{"compound": "CaNiO3", "space_group": "#186", "method": "HSE06", "lattice constant a [Å]": 5.233, "lattice constant c [Å]": 4.781, "density [g/cm³]": 4.298, "mean distance to the nearest neighbour [Å]": 1.938}
{"compound": "OsRhPtNi", "space_group": "#47", "system": "+1.2% biaxial strain in the (010) plane", "method": "r²SCAN", "lattice constant a [Å]": 3.791, "lattice constant b [Å]": 3.740, "lattice constant c [Å]": 3.854, "density [g/cm³]": 16.62, "mean distance to the nearest neighbour [Å]": 2.663, "shortest distance from Ni to its first shell of neighbours [Å]": 2.663}
{"compound": "RbPtO6I", "space_group": "#149", "system": "-0.8% biaxial strain in the (11-20) plane", "method": "r²SCAN", "lattice constant a [Å]": 5.164, "lattice constant c [Å]": 6.357, "density [g/cm³]": 5.656, "mean distance to the nearest neighbour [Å]": 2.025, "shortest distance from Rb to its first shell of neighbours [Å]": 2.845, "longest distance from Rb to its first shell of neighbours [Å]": 2.849}
{"compound": "W4IrPt3", "space_group": "#42", "method": "r²SCAN", "lattice constant a [Å]": 5.495, "lattice constant b [Å]": 8.961, "lattice constant c [Å]": 9.874, "density [g/cm³]": 20.67, "mean distance to the nearest neighbour [Å]": 2.746, "shortest distance from W to its first shell of neighbours [Å]": 2.743}
{"compound": "Ag2In2Se3Te", "space_group": "C2", "system": "Br substituting for Te, 1 in 4", "method": "r²SCAN", "lattice constant a [Å]": 13.63, "lattice constant b [Å]": 6.207, "lattice constant c [Å]": 6.274, "mean distance from the doped site to its 4 nearest neighbours [Å]": 2.944, "change in volume per atom [%]": 0.727}
{"compound": "CsClF6", "space_group": "#148", "method": "HSE06", "lattice constant a [Å]": 8.027, "lattice constant c [Å]": 8.056}
{"compound": "ZrAuCu", "space_group": "#187", "system": "Cd_Cu defect, 1 in 12", "method": "r²SCAN", "lattice constant a [Å]": 4.526, "lattice constant c [Å]": 2.883, "mean distance from the doped site to its 11 nearest neighbours [Å]": 2.934, "change in volume per atom [%]": 0.631}
{"compound": "ordered In0.5Ga0.5O", "space_group": "#166", "method": "r²SCAN", "lattice constant a [Å]": 2.990, "lattice constant c [Å]": 19.60, "density [g/cm³]": 7.109, "mean distance to the nearest neighbour [Å]": 2.064, "mean distance from In to its 2 nearest neighbours [Å]": 2.257}
{"compound": "MgCd2SeTe2", "space_group": "P3m1", "method": "HSE06", "lattice constant a [Å]": 7.803, "lattice constant b [Å]": 4.506, "lattice constant c [Å]": 11.05, "density [g/cm³]": 4.988, "mean distance to the nearest neighbour [Å]": 2.738, "mean distance from Se to its 4 nearest neighbours [Å]": 2.678}
{"compound": "ordered Sr0.5Ca0.5F", "space_group": "#166", "method": "r²SCAN", "lattice constant a [Å]": 4.140, "lattice constant c [Å]": 18.62, "density [g/cm³]": 2.987, "mean distance to the nearest neighbour [Å]": 2.338, "shortest distance between two atoms [Å]": 2.275}
{"compound": "YAlO3", "space_group": "#74", "method": "r²SCAN", "lattice constant a [Å]": 5.203, "lattice constant b [Å]": 7.417, "lattice constant c [Å]": 5.243, "density [g/cm³]": 5.380, "mean distance to the nearest neighbour [Å]": 1.956, "shortest distance from Y to its first shell of neighbours [Å]": 2.228, "lab value": "YAlO3 (Pnma): density 5.37 g/cm³ (298 K, Ce-activated)"}
{"compound": "La4Bi3Te", "space_group": "#69", "method": "r²SCAN", "lattice constant a [Å]": 9.357, "lattice constant b [Å]": 9.363, "lattice constant c [Å]": 13.24, "density [g/cm³]": 7.505, "mean distance to the nearest neighbour [Å]": 3.301}
{"compound": "InAl2GaAs2Sb2", "space_group": "#6", "system": "+1.5% biaxial strain in the (010) plane", "method": "r²SCAN", "lattice constant a [Å]": 7.085, "lattice constant b [Å]": 4.221, "lattice constant c [Å]": 7.456, "density [g/cm³]": 4.705, "mean distance to the nearest neighbour [Å]": 2.555, "shortest distance from As to its first shell of neighbours [Å]": 2.458}
{"compound": "Mn5Ru", "space_group": "Amm2", "method": "r²SCAN", "lattice constant a [Å]": 4.012, "lattice constant b [Å]": 2.534, "lattice constant c [Å]": 12.97, "density [g/cm³]": 9.465, "mean distance to the nearest neighbour [Å]": 2.441}
{"compound": "Cs2Hg6S7", "space_group": "#102", "method": "r2SCAN+rVV10", "lattice constant a [Å]": 14.006, "lattice constant c [Å]": 4.173, "lab value": "a = 14.063, c = 4.189 Å (tetragonal, 215 K)"}
{"compound": "ZrSn2S6", "space_group": "#163", "method": "r2SCAN+D3(BJ)", "lattice constant a [Å]": 6.366, "lattice constant c [Å]": 11.90, "density [g/cm³]": 4.145, "mean distance to the nearest neighbour [Å]": 2.568}